Task: estimate the r2SCAN with HSE06 band edges result for a N-on-O substitution in orthorhombic Y<sub>4</sub>GeO<sub>8</sub> in #62 (site 4c at 0.4 0.25 0.31).
Answer: zero-phonon line for electron capture in charge state 0 3.44 eV, lattice relaxation energy for electron capture by the 0 charge state 1.24 eV, ⟨ħω⟩ (e⁻ capture, initial q = 0) 57 meV, S (Huang–Rhys, lower bound) for e⁻ capture at q = 0 21.8 and luminescence band maximum for radiative capture of an electron by the defect with charge 0 2.21 eV

Task: estimate the r2SCAN result for cubic MoSBr in #216 (at 600 K).
Answer: phonon frequency at which cumulative κ<sub>lat</sub> reaches 50% of the total 52 cm-1 and phonon frequency at which cumulative κ<sub>lat</sub> reaches 90% of the total 88 cm-1